Computed values

Within HSE06 + SOC, electrons in orthorhombic BaSi2 (space group Pnma) is found to have a highest power factor over relaxation time (300 K) of 15 ×10¹⁰ W/(m K² s), a highest power factor over relaxation time (600 K) of 35 ×10¹⁰ W/(m K² s) and a highest power factor over relaxation time (900 K) of 47 ×10¹⁰ W/(m K² s).
C15 TaV$_2$ (space group Fd$\bar{3}$m) was studied in PBEsol + SOC, where its plasma energy equals 3.3 eV, its root mean square Fermi speed equals 0.20 ×10⁶ m/s, its states of both spins at Fermi level equals 1.54 per eV per atom, its electron phonon coupling lambda equals 0.67, its transport electron phonon coupling equals 0.73 and its phonon energy below which half of the transport coupling lies equals 26 meV.